Calculated properties

compound & method & separation ΔE between the top valence band and the next lower band at the hole band edge [eV] \\
\hline
wurtsalt ZnZrN$_2$ & a calculation of effective masses (r²SCAN on HSE06's structure, without spin-orbit coupling) & 0.00 \\